We ran r²SCAN on CaWB4 in P6/mmm and found that its maximum ρλ over the transport axes is 41.7 ×10⁻¹⁶ Ω m². When PdGa12Al6 in R-3 is calculated with r²SCAN, the maximum ρλ over the transport axes is 17.0 ×10⁻¹⁶ Ω m². We ran r²SCAN+rVV10 on RuBr3 in P6_3/mcm and found that its maximum ρλ over the transport axes is 96.6 ×10⁻¹⁶ Ω m² and its transport spin polarization Pt is -16 %. We ran r²SCAN on La5Zn2Sb in I4/mcm and found that its maximum ρλ over the transport axes is 38.3 ×10⁻¹⁶ Ω m² and its transport spin polarization Pt is -1 %. When Mg2Rh in I4/mmm is calculated with r²SCAN, the maximum ρλ over the transport axes is 15.0 ×10⁻¹⁶ Ω m². When Ti6CoTe2 in P-62m is calculated with r²SCAN, the maximum ρλ over the transport axes is 59.7 ×10⁻¹⁶ Ω m². When SrLa2YSe4 in P2/m is calculated with r²SCAN+rVV10, the maximum ρλ over the transport axes is 19.9 ×10⁻¹⁶ Ω m². When Y2IrAu in P4/mmm is calculated with r²SCAN, the maximum ρλ over the transport axes is 11.1 ×10⁻¹⁶ Ω m². When NiAuZn in P2_1/m is calculated with r²SCAN, the maximum ρλ over the transport axes is 11.9 ×10⁻¹⁶ Ω m². We ran r²SCAN on PrRu4B4 in I4_1/acd and found that its maximum ρλ over the transport axes is 35.4 ×10⁻¹⁶ Ω m². When CoPdAl2 in P4/mmm is calculated with r²SCAN, the maximum ρλ over the transport axes is 14.6 ×10⁻¹⁶ Ω m² and the transport spin polarization Pt is 43 %. When Ta2OsB2 in P4/mnc is calculated with r²SCAN, the maximum ρλ over the transport axes is 19.0 ×10⁻¹⁶ Ω m².